Simulation summary

## CdCl2-type cobalt dichloride
HSEsol results
lattice constant a: 3.525 Å
lattice constant c: 18.421 Å
experiment: a = 3.544 Å (CdCl2 type)

## SnSi4C (Imm2), at 8 GPa
r²SCAN results
lattice constant a: 3.500 Å
lattice constant b: 3.733 Å
lattice constant c: 15.84 Å
density: 3.901 g/cm³
mean distance to the nearest neighbour: 2.158 Å
shortest distance from Sn to its first shell of neighbours: 2.208 Å

## Cu<sub>13</sub>Zn<sub>3</sub> (P-6m2, hexagonal), substitutional Mg on the Zn site (Mg<sub>Zn</sub>) (site 2 of 2), 1 out of 9
r²SCAN results
lattice constant a: 5.120 Å
lattice constant c: 8.360 Å
mean distance from the doped site to its 12 nearest neighbours: 2.602 Å
change in volume per atom: 0.668 %

## Ta<sub>3</sub>Nb<sub>4</sub> (I4/mmm, tetragonal), substitutional Zr on the Ta site (Zr<sub>Ta</sub>) (site 1 of 2), 1 out of 15
r²SCAN results
lattice constant a: 3.312 Å
lattice constant c: 23.16 Å
mean distance from the doped site to its 8 nearest neighbours: 2.916 Å
change in volume per atom: 0.641 %

## Ga<sub>2</sub>AlN<sub>2</sub>As (Imm2, orthorhombic)
r²SCAN results
lattice constant a: 3.443 Å
lattice constant b: 3.473 Å
lattice constant c: 14.39 Å

## tantalum(IV) sulfide (TaS<sub>2</sub>), 2D form, bilayer, one layer rotated by 180°, S directly above S
r2SCAN+D3(BJ) results
lattice constant a: 3.325 Å
mean distance to the nearest neighbour: 2.468 Å
height between the outermost atoms: 9.729 Å
spacing of the two layers' centres: 6.623 Å

## CaAuBi (P6<sub>3</sub>mc, hexagonal), biaxially strained by +1.5% in the (0001) plane
r²SCAN results
lattice constant a: 4.880 Å
lattice constant c: 7.781 Å
density: 9.229 g/cm³
mean distance to the nearest neighbour: 2.996 Å
shortest distance from Au to its first shell of neighbours: 2.938 Å
longest distance from Au to its first shell of neighbours: 3.113 Å

## Mo<sub>3</sub>RuCN (Imm2, orthorhombic), +0.5% [100] uniaxial strain
r²SCAN results
lattice constant a: 4.187 Å
lattice constant b: 4.184 Å
lattice constant c: 8.254 Å
density: 9.532 g/cm³
mean distance to the nearest neighbour: 2.097 Å
shortest distance from Ru to its first shell of neighbours: 2.108 Å

## Pb7S3Se3Te (R3m), +2% biaxial strain in the (0001) plane
r²SCAN results
lattice constant a: 4.430 Å
lattice constant c: 72.85 Å
density: 7.691 g/cm³
mean distance to the nearest neighbour: 3.069 Å
shortest distance from Te to its first shell of neighbours: 3.236 Å
longest distance from Te to its first shell of neighbours: 3.236 Å

## La<sub>2</sub>CuP<sub>2</sub>O (C2/m, monoclinic), biaxially strained by -1% in the (001) plane
r²SCAN results
lattice constant a: 14.96 Å
lattice constant b: 4.111 Å
lattice constant c: 10.02 Å
density: 5.841 g/cm³
mean distance to the nearest neighbour: 2.326 Å
shortest distance from P to its first shell of neighbours: 2.214 Å

## Zr<sub>3</sub>MoRu<sub>2</sub>Si<sub>3</sub> (Cm, monoclinic)
r²SCAN results
lattice constant a: 6.963 Å
lattice constant b: 11.87 Å
lattice constant c: 3.504 Å

## Sr<sub>2</sub>InSn (P2<sub>1</sub>/m, monoclinic)
r²SCAN results
lattice constant a: 6.637 Å
lattice constant b: 4.676 Å
lattice constant c: 9.645 Å
density: 4.762 g/cm³
mean distance to the nearest neighbour: 3.226 Å
β of the conventional cell: 107.8 °

## magnesium orthosilicate (Mg<sub>2</sub>SiO<sub>4</sub>) (I-42d, tetragonal), substitutional N on the O site (N<sub>O</sub>), 1 out of 24
HSE results
lattice constant a: 6.980 Å
lattice constant c: 6.540 Å
mean distance from the doped site to its nearest neighbour: 1.733 Å
change in volume per atom: 1.296 %

## GdCd<sub>4</sub>O(BO<sub>3</sub>)<sub>3</sub> (Cm, monoclinic)
rVV10 results
lattice constant a: 8.024 Å
lattice constant b: 15.916 Å
lattice constant c: 3.561 Å
cell angle β: 100.05 degrees

## ScAl<sub>2</sub>N<sub>3</sub> (P3m1, trigonal), at a pressure of 8 GPa
r²SCAN results
lattice constant a: 3.149 Å
lattice constant c: 7.873 Å
density: 3.461 g/cm³
mean distance to the nearest neighbour: 1.898 Å
shortest distance from N to its first shell of neighbours: 1.862 Å
longest distance from N to its first shell of neighbours: 2.116 Å

## calcite-type zinc carbonate
PBE+D3 results
lattice constant a: 4.694 Å
lattice constant c: 15.060 Å
experiment: a = 4.653, c = 15.026 Å (smithsonite)